rVV10 run on coronene (C24H12) finished: volume of the unit cell (Z = 2) = 681.4 Å³, volume per atom = 9.464 Å³
LDA run on Ni3P [Pm-3m] finished: volume of the unit cell (4 atoms) = 39.95 Å³